Q: What does DFT-PBEsol give for tetragonal MgAu₂SiTe₄ (space group I-42m)?
A: The volume of the conventional unit cell (16 atoms) is 480.5 Å³.